Computed values

With DFT-r2SCAN, we obtain for ZnAlPSe (R3m) (at 300 K) an ω at 50% κ$_{ph}$ accumulation of 58 cm-1 and an ω at 90% κ$_{ph}$ accumulation of 166 cm-1.
Calculations on Rb$_{4}$Mg$_{3}$H$_{10}$ (Cmce, #64) (300 K) with DFT-r2SCAN yield an ω at 50% κ$_{ph}$ accumulation of 39 cm-1 and an ω at 90% κ$_{ph}$ accumulation of 86 cm-1.
Calculations on digallium pentatelluride (C2/m, #12) (300 K) with r²SCAN+rVV10 yield an ω at 50% κ$_{ph}$ accumulation of 34 cm-1 and an ω at 90% κ$_{ph}$ accumulation of 87 cm-1.
Calculations on InAlO$_{2}$ (R$\bar{3}$m, #166) (600 K) with DFT-r2SCAN (remark: These force constants put the top of the spectrum at 704 cm⁻¹, where frozen waves give 798, so the fit is doubtful) yield an ω at 50% κ$_{ph}$ accumulation of 112 cm-1 and an ω at 90% κ$_{ph}$ accumulation of 372 cm-1.
With DFT-r2SCAN, we obtain for K3Ca2RuO6 (C2/m) (at 300 K) an ω at 50% κ$_{ph}$ accumulation of 69 cm-1 and an ω at 90% κ$_{ph}$ accumulation of 216 cm-1.
Calculations on SrBiO2Cl (Cmcm) (at 300 K) with DFT-r2SCAN yield an ω at 50% κ$_{ph}$ accumulation of 54 cm-1 and an ω at 90% κ$_{ph}$ accumulation of 373 cm-1.
With DFT-r2SCAN, we obtain for SrCrO4 (I41/a) (at 600 K) an ω at 50% κ$_{ph}$ accumulation of 67 cm-1 and an ω at 90% κ$_{ph}$ accumulation of 368 cm-1.
Calculations on D019 Fe$_{3}$Sn (300 K) with DFT-r2SCAN yield an ω at 50% κ$_{ph}$ accumulation of 58 cm-1 and an ω at 90% κ$_{ph}$ accumulation of 178 cm-1.
Calculations on ZnBeTe$_{2}$ (Cm, #8) (600 K) with r²SCAN+rVV10 yield an ω at 50% κ$_{ph}$ accumulation of 40 cm-1 and an ω at 90% κ$_{ph}$ accumulation of 92 cm-1.
Calculations on KNbS$_{2}$ (P6$_{3}$/mmc, #194) (600 K) with DFT-r2SCAN yield an ω at 50% κ$_{ph}$ accumulation of 94 cm-1 and an ω at 90% κ$_{ph}$ accumulation of 165 cm-1.
Calculations on MgMnSnO4 (Imma) (at 600 K) with r²SCAN+U yield an ω at 50% κ$_{ph}$ accumulation of 63 cm-1 and an ω at 90% κ$_{ph}$ accumulation of 155 cm-1.
With r²SCAN+rVV10, we obtain for Sr3EuCl8 (I4/mmm) (at 300 K) an ω at 50% κ$_{ph}$ accumulation of 49 cm-1 and an ω at 90% κ$_{ph}$ accumulation of 159 cm-1.
With r²SCAN+rVV10, we obtain for CsGdMnSe$_{3}$ (Cmcm, #63) (600 K) an ω at 50% κ$_{ph}$ accumulation of 40 cm-1 and an ω at 90% κ$_{ph}$ accumulation of 128 cm-1.
Calculations on V5Si3 (I4/mcm) (at 300 K) with DFT-r2SCAN yield an ω at 50% κ$_{ph}$ accumulation of 120 cm-1 and an ω at 90% κ$_{ph}$ accumulation of 249 cm-1.
With DFT-r2SCAN, we obtain for O3-NaRhO2 (R-3m) (at 300 K) an ω at 50% κ$_{ph}$ accumulation of 135 cm-1 and an ω at 90% κ$_{ph}$ accumulation of 204 cm-1.
With r²SCAN+rVV10, we obtain for Bi$_{6}$MnSe$_{10}$ (R$\bar{3}$m, #166) (300 K) an ω at 50% κ$_{ph}$ accumulation of 38 cm-1 and an ω at 90% κ$_{ph}$ accumulation of 112 cm-1.
With DFT-r2SCAN, we obtain for Zn2InGaO5 (P63/mmc) (at 300 K) an ω at 50% κ$_{ph}$ accumulation of 71 cm-1 and an ω at 90% κ$_{ph}$ accumulation of 164 cm-1.
With r²SCAN+U, we obtain for Mn$_{2}$Pt$_{2}$O$_{7}$ (Fd$\bar{3}$m, #227) (300 K) an ω at 50% κ$_{ph}$ accumulation of 75 cm-1 and an ω at 90% κ$_{ph}$ accumulation of 203 cm-1.
With r²SCAN+U, we obtain for Bi$_{2}$NiZrO$_{6}$ (P2$_{1}$/c, #14) (300 K) an ω at 50% κ$_{ph}$ accumulation of 53 cm-1 and an ω at 90% κ$_{ph}$ accumulation of 231 cm-1.